Simulation summary

Calculations on Sc3AsSe2 (space group Immm, no. 71) with r2SCAN+rVV10 yield a volume of the conventional unit cell (Z = 2) of 242.9 Å³.
Calculations on La2TeF4 (space group R-3m, no. 166) with r2SCAN yield a unit cell volume (hexagonal axes) of 380.1 Å³ and a number of atoms in the cell of 21.
Calculations on NiCuIn (space group P3m1, no. 156) with r2SCAN yield a volume of the conventional unit cell of 170.2 Å³ and a number of atoms in the cell of 12.
With r2SCAN, we obtain for Cs2Sn2Cl5I (space group Amm2) a volume of the conventional unit cell of 753.2 Å³, a number of atoms in the cell of 20 and a volume per atom of 37.66 Å³.
With r2SCAN, we obtain for NbCoMo4 (space group Cmm2, no. 35) a unit cell volume (12 atoms) of 180.7 Å³.
With PBE, we obtain for AgCu2In (space group Pm, no. 6) a volume of the unit cell (Z = 2) of 128.6 Å³.
Calculations on CaAuInGa (space group C2/m, no. 12) with PET-OMat-S (machine-learned potential) yield a cell volume V of 359.3 Å³ and a number of formula units Z of 4.
Calculations on BaZnAg3 (space group I4mm) with PET-OMat-S (machine-learned potential) yield a volume of the conventional unit cell of 248.6 Å³ and a number of formula units Z of 2.
Calculations on Pb7SSe5Te (space group R3m, no. 160) with GFN1-xTB (tight binding) yield a unit cell volume (hexagonal axes) of 1105 Å³ and a number of formula units Z of 3.
Calculations on Mg2Hg2SSe3 (space group P3m1) with rVV10 yield a cell volume of 224.9 Å³ and a number of formula units Z of 1.
With PBEsol, we obtain for Mo3WN2 (space group Pmm2) a cell volume of 70.70 Å³, a number of atoms in the cell of 6 and a volume per atom of 11.78 Å³.
Calculations on Zr2Nb2Cu3 (space group P6/mmm, no. 191) with PBEsol yield a conventional cell volume (Z = 1) of 111.6 Å³ and a volume per atom of 15.94 Å³.
Calculations on Ni2WMoSe4Cl4 (space group P-6m2) with r2SCAN+rVV10 yield a volume of the unit cell of 241.9 Å³ and a number of formula units Z of 1.
With PET-OMat-S (machine-learned potential), we obtain for MoCu4 (space group I4/m, no. 87) a conventional cell volume of 127.8 Å³, a number of formula units Z of 2 and a volume per atom of 12.78 Å³.
With PBEsol, we obtain for ordered Ga2Se0.5S1.5Te (space group Cm, no. 8) a cell volume of 517.2 Å³ and a number of atoms in the cell of 20.
With optB86b-vdW, we obtain for AuNi2Si (space group I4/mcm, no. 140) a volume of the unit cell (Z = 4) of 205.8 Å³.